Calculations on orthorhombic CdIrTh2 in Cmcm, no. 63 with r²SCAN yield a calculated density of 11.91 g/cm³, a cohesive energy of 5.49 eV/atom and an electronic DOS g(E_F) of 0.844 per eV per atom.